* U5As2S3 (R-3m): DFT-r2SCAN volume of the conventional unit cell (hexagonal axes, 30 atoms) 697.5 Å³
* Au6Zn8Ge (R-3): DFT-r2SCAN cell volume (hexagonal axes, 45 atoms) 781.2 Å³, volume per atom 17.36 Å³
* Mg6Zn2CN (P4/mmm): DFT-PBE unit cell volume 164.9 Å³, number of formula units Z 1
* RbBeF3 (Cmc2_1): DFT-r2SCAN unit cell volume 321.0 Å³, number of atoms in the cell 20